CsSe5YZn3 in R3m / r²SCAN+rVV10 / net moment per formula unit: 0.00 μB